(501)-oriented Li₂ZnAl₂C₅N₁₀ surface [C222, #21] by DFT-r2SCAN → surface formation energy 1.07 J/m²
(310)-oriented ordered In₁.₅Al₀.₅Cl₃ surface [Cmc2₁, #36] by r2SCAN+rVV10 → surface formation energy 0.14 J/m²
(112̄0)-oriented Au₃Sr surface [R3̄m, #166], 11.7 Å thick film by DFT-HSE06 (remark: doubtful: it includes the strain energy of another functional's geometry) → surface formation energy 0.72 J/m²
Cd4ZnSe5 [Cmc21], (010) surface by r2SCAN+rVV10 → surface formation energy 0.44 J/m²
(101̄1)-oriented OsRu₃Si₄ surface [R3, #146] by DFT-r2SCAN (remark: may be polar) → surface formation energy 2.35 J/m²
CuN3 [I41/amd], (110) surface, ending in N over CuN by r2SCAN+rVV10 → surface formation energy 0.21 J/m²
(010)-oriented C₆O₂F₄ surface [P2₁/c, #14] by r2SCAN+rVV10 → surface formation energy 0.20 J/m²
(112)-oriented Al₃Be₂Zn₂Li₃S₁₀ surface [I4̄2d, #122] by DFT-r2SCAN → surface formation energy 0.75 J/m²